Calculated properties

[r²SCAN+U] NiCrF6 (R-3), at 300 K: lattice thermal conductivity = 7.7 W/m·K, isotopically pure κph = 7.7 W/m·K, κL at 100 nm grain size = 5.7 W/m·K, lattice thermal diffusivity = 2.7 mm²/s, volumetric specific heat at constant volume = 2.87 MJ/(m³ K), heat-capacity-weighted anharmonic linewidth (% of frequency) = 2.3
[r²SCAN] MgAgF₆ (P1̄, No. 2), T/K = 300: heat-carrier mean free path (median) = 20 nm, median vg of heat-carrying phonons = 2.9 km s⁻¹, κ-weighted median phonon relaxation time = 6.3 ps
[r²SCAN + SOC] TlBa2SbO6 (Fm-3m) (remark: The undoped crystal's own electrons and holes change the coefficient by 10 μV/K or more up to 10¹⁹ per cm³ at 300 K, up to 10²⁰ at 600 K and up to 10²¹ at 900 K, and the second set's often at heavier doping and lower temperature too. Those values, of which some even have their sign reversed, hang on the gap, and on giving electrons and holes the same relaxation time. r2SCAN usually makes a gap too narrow. HSE06 gives these bands a gap of 1.10 eV): 300 K conductivity-to-relaxation-time ratio (undoped) = 0.059 ×10¹⁸ per Ω m s, 600 K conductivity-to-relaxation-time ratio (undoped) = 1.2 ×10¹⁸ per Ω m s, 900 K conductivity-to-relaxation-time ratio (undoped) = 3.5 ×10¹⁸ per Ω m s
[r²SCAN] BiIn₆Ca (Cmmm, No. 65): imaginary part of the dielectric constant due to interband transitions at 0.5 eV = 173, imaginary part of the dielectric constant due to interband transitions at 0.75 eV = 101, imaginary part of the dielectric constant due to interband transitions at 1 eV = 76, imaginary part of the dielectric constant due to interband transitions at 1.25 eV = 51, imaginary part of the dielectric constant due to interband transitions at 1.5 eV = 31, imaginary part of the dielectric constant due to interband transitions at 2 eV = 20
[HSE06 + SOC] InGaAs (87.5% In)/GaSb on a (001) InAs substrate: conduction-band offset (GaSb minus In₀.₈₇₅Ga₀.₁₂₅As) = 0.903 eV, valence-band offset (In₀.₈₇₅Ga₀.₁₂₅As minus GaSb) = -0.549 eV, calculated bandgap of In₀.₈₇₅Ga₀.₁₂₅As = 0.256 eV, calculated bandgap of GaSb = 0.610 eV
[r²SCAN+D3(BJ)] C₄H₁₂Ge (Pnma, No. 62), cell parameters taken from C₄H₁₂Si: me* = 0.54 m₀
[r²SCAN] VNbMnSe₄ (Cm, No. 8): ⟨q_Bader⟩(Mn) = 1.15 e, ⟨q_Bader⟩(Nb) = 1.54 e, ⟨q_Bader⟩(V) = 1.28 e, ⟨q_Bader⟩(Se) = -0.99 e
[r²SCAN+rVV10] C7H6O2 (P21/c): calculated electronic band gap = 3.06 eV